Calculated properties

| crystal | space group | theory | remark | result |
|---|---|---|---|---|
| Sr2ZnSbAs | Cmc21 | r2SCAN+rVV10 | - | volume of the conventional unit cell 584.2 Å³; number of atoms in the cell 20 |
| MoO3 | P-421m | PET-MAD-S 1.6 (machine-learned potential) | - | conventional cell volume 227.0 Å³; number of formula units Z 4 |
| orthorhombic Cr₃Fe₅ | Cmmm, orthorhombic | optPBE-vdW | doubtful | unit cell volume (Z = 2) 176.5 Å³ |
| tetragonal Na₂ZnGe₂Se₆ | I4/mcm, tetragonal | vdW-DF3-opt2 | - | cell volume V (44 atoms) 1129 Å³; volume per atom 25.66 Å³ |
| rhombohedral Ag₈InGa₇O₁₆ | R3̄m, rhombohedral | hybrid DFT (HSE06) | - | cell volume V (hexagonal axes) 1188 Å³; number of atoms in the cell 96 |
| monoclinic Ag₂Cd₂InGa | Pm, monoclinic | hybrid DFT (HSE06) | doubtful: it relaxed to a cell whose proportions differ from the given one's by over 8% | unit-cell volume 122.2 Å³; number of formula units Z 1 |
| orthorhombic ScTi₂N | Cmmm, orthorhombic | DFT-PBEsol | - | unit cell volume (Z = 2) 117.5 Å³ |
| orthorhombic ZrZnAl₂ | Cmmm, orthorhombic | HSE03+SOC | - | conventional cell volume (8 atoms) 135.0 Å³ |
| hexagonal ZrO | P6̄2m, hexagonal | BEEF-vdW | - | unit cell volume 79.00 Å³; number of formula units Z 3 |
| cubic Hg₃Te₂Cl₂ | I2₁3, cubic | PBEsol+D3 | - | unit cell volume (Z = 4) 686.6 Å³ |
| orthorhombic Hf₄SeS | Amm2, orthorhombic | DFT-PBEsol | - | cell volume 234.6 Å³; number of formula units Z 2 |
| monoclinic PbSi₉ | C2, monoclinic | DFT-PBEsol | - | unit cell volume 331.2 Å³; number of atoms in the cell 20 |
| monoclinic Cu₄Zr₂Se₅S | Cm, monoclinic | DFT (r2SCAN) | - | cell volume (24 atoms) 494.3 Å³ |
| cubic PdSe₂ | Pa3̄, cubic | DFT (LDA) | - | volume of the conventional unit cell 226.3 Å³; number of atoms in the cell 12; volume per atom 18.86 Å³ |
| tetragonal AgZnPO₄ | I4̄, tetragonal | r2SCAN+D3(BJ) | - | volume of the conventional unit cell (14 atoms) 196.0 Å³; volume per atom 14.00 Å³ |
| monoclinic PbSn₅Se₆ | C2/m, monoclinic | PET-OMAD-S (machine-learned potential) | - | volume of the conventional unit cell 639.3 Å³; number of formula units Z 2 |